Simulation summary

diffusion Monte Carlo on cohesion (with LDA's fixed nodes, against r²SCAN+rVV10) gives Sc2CBr2 (P-3m1) a cohesive energy correction ΔE_coh from diffusion quantum Monte Carlo of -0.19 eV atom⁻¹.

diffusion Monte Carlo on cohesion (with LDA's fixed nodes, against r²SCAN+rVV10) gives lithium strontium antimonide (LiSrSb) (Pnma) a cohesive energy correction ΔE_coh from diffusion quantum Monte Carlo of -0.14 eV atom⁻¹.

diffusion Monte Carlo on cohesion (with LDA's fixed nodes, against r²SCAN) gives sodium magnesium antimonide (NaMgSb) (P4/nmm) a cohesive energy correction ΔE_coh from diffusion quantum Monte Carlo of -0.08 eV atom⁻¹.

diffusion Monte Carlo on cohesion (with LDA's fixed nodes, against r²SCAN+rVV10) predicts that diiodine hexaoxide (C2/m) has a cohesive energy correction ΔE_coh from diffusion quantum Monte Carlo of -0.35 eV atom⁻¹.